When n-type carriers in BiScB<sub>2</sub>O<sub>6</sub> (space group R-3, no. 148) is calculated with r2SCAN with spin–orbit coupling, the Seebeck coefficient at 600 K (doping 1e+18 per cm³) is -746 μV/K, the Seebeck coefficient at 600 K (doping 1e+19 per cm³) is -548 μV/K, the Seebeck coefficient at 600 K (doping 1e+20 per cm³) is -351 μV/K and the Seebeck coefficient at 600 K (doping 1e+21 per cm³) is -165 μV/K.

We ran r2SCAN on CdSr<sub>2</sub>O<sub>3</sub> (space group I4/mmm, no. 139) (P = 16 GPa) and found that its volume is 14.0 Å³ per atom.

When GaAu<sub>4</sub>Sr<sub>2</sub>Si<sub>3</sub> (space group P-4m2, no. 115) is calculated with r2SCAN, the electrons per atom (filled shells, Au 5d) is 9.6, the band centre from the Fermi level (filled shells, Au 5d) is -5.44 eV, the electrons per atom (filled shells, Ga 4s) is 1.4, the band centre from the Fermi level (filled shells, Ga 4s) is -6.38 eV, the electrons per atom (filled shells, Ga 4p) is 2.4 and the band centre from the Fermi level (filled shells, Ga 4p) is -3.38 eV.

We ran r2SCAN on ordered Hg<sub>0.5</sub>Zn<sub>0.5</sub>Se (space group Ibam, no. 72) and found that its formation energy is -0.49 eV per atom.

We ran r2SCAN on Zr<sub>3</sub>Y<sub>4</sub>O<sub>12</sub> (space group P1, no. 1) (temp. 300 K) and found that its frequency below which heat is carried (50%) is 60 cm-1 and its frequency below which heat is carried (90%) is 179 cm-1.

When CoRh2Au (space group I-4m2) is calculated with AM05 (remark: doubtful: it includes the strain energy of another functional's geometry), the formation energy is 0.22 eV per atom.

When Be<sub>2</sub>CON<sub>2</sub> (space group Pmn2<sub>1</sub>, no. 31) is calculated with HSE06, the calculated band gap is 1.57 eV.

When CuPd<sub>3</sub> (space group I4/mmm, no. 139) is calculated with r2SCAN, the resistivity times mean free path along worst axis is 12.1 ×10⁻¹⁶ Ω m² and the spin polarisation of current is 13 %.